DFT results

Calculations on the (010) facet of Ca$_{2}$Cu$_{2}$Ga in No. 15 (11.1 Å film) with r2SCAN+D3(BJ) yield a work function of 3.13 eV.

With r2SCAN, we obtain for Y$_{4}$PtSeS$_{2}$ in No. 10 a states at the Fermi level of 0.49 per eV per atom.

With r2SCAN, we obtain for ScAu$_{3}$Zn$_{2}$ in No. 164 a bulk modulus of 119 GPa.

Calculations on LiCaVF$_{6}$ in No. 149 with HSE06 yield a sizes of the largest moments within atomic spheres (V) of 1.55 μB.

With r2SCAN, we obtain for CaCd2As2 in P-3m1 a field gradient Vzz (As) of 0.70 ×10²¹ V/m², a field gradient's asymmetry (As) of 0.00, a quadrupole coupling size (As) of 5.24 MHz and a highest NQR line (As) of 2.62 MHz.

Calculations on Sr4Al6MoO16 in I-4m2 with r2SCAN yield a nearest neighbours (Al–O) of 1.73 Å, a nearest neighbours (Mo–O) of 1.77 Å and a nearest neighbours (Sr–O) of 2.60 Å.

Calculations on γ-brass Fe$_{2}$Zn$_{11}$ with r2SCAN yield an energy of formation of 0.00 eV/atom.

With r2SCAN, we obtain for Sr$_{2}$YSbO$_{6}$ in No. 148 a highest polar longitudinal frequency of 733 cm-1.

With r2SCAN+rVV10, we obtain for TlH2I3 in C2/c a mean Bader basin volume (Tl) of 34.7 Å³, a mean Bader basin volume (H) of 5.7 Å³ and a mean Bader basin volume (I) of 46.6 Å³.

Calculations on a vacant nitrogen site (Va$_{\mathrm{N}}$) in Hf$_{2}$N$_{2}$S in No. 71 (in the growth that favours it most) with r2SCAN with HSE06 band edges yield a formation energy with Fermi level at valence band top (charge -3) of 11.18 eV.

Calculations on Rb$_{3}$PbF$_{6}$ in No. 14 with r2SCAN yield an electrons per atom (filled shells, Rb 4p) of 6.0, a band centre from the valence band top (filled shells, Rb 4p) of -9.56 eV, an electrons per atom (filled shells, Pb 6s) of 1.4, a band centre from the valence band top (filled shells, Pb 6s) of -5.85 eV, an electrons per atom (filled shells, Pb 6p) of 0.7 and a band centre from the valence band top (filled shells, Pb 6p) of -4.49 eV.

Calculations on ordered Hf$_{0.75}$Ti$_{0.25}$Ir in No. 44 with PET-OMat-S (machine-learned potential) yield a transverse speed of sound in a polycrystal of 1.661 km/s and an elastic Debye temperature of 217.4 K.

Calculations on Sc$_{4}$PdAg$_{2}$Al in No. 166 with r2SCAN yield a states at the Fermi level of 0.73 per eV per atom.

Calculations on Mg$_{2}$In$_{4}$Ga in No. 1 with r2SCAN yield an electrons per atom (filled shells, In 5s) of 1.3, a band centre from the Fermi level (filled shells, In 5s) of -4.96 eV, an electrons per atom (filled shells, In 5p) of 2.2, a band centre from the Fermi level (filled shells, In 5p) of -3.43 eV, an electrons per atom (filled shells, Ga 4s) of 1.4 and a band centre from the Fermi level (filled shells, Ga 4s) of -5.15 eV.

Calculations on NbPdZn in No. 63 with r2SCAN (remark: metallic, and in good metals electrons carry most of the heat) yield a bulk over shear modulus of 2.61, a longitudinal sound speed of 5.08 km/s, a transverse sound speed of 2.56 km/s, a mean sound speed of 2.87 km/s, a Debye temperature of 344 K and a minimum lattice thermal conductivity of 0.92 W/(m K).

With r2SCAN, we obtain for BaBi$_{2}$B$_{4}$O$_{10}$ in No. 14 a bulk over shear modulus of 1.75, a longitudinal sound speed of 4.82 km/s, a transverse sound speed of 2.74 km/s, a mean sound speed of 3.05 km/s, a Debye temperature of 400 K and a minimum lattice thermal conductivity of 1.1 W/(m K).